Calculated properties

| Formula | Space group | Theory | Computed energy band gap [eV] |
|---|---|---|---|
| Tl2ZnSnF6 | R-3 | HSE06 | 3.70 |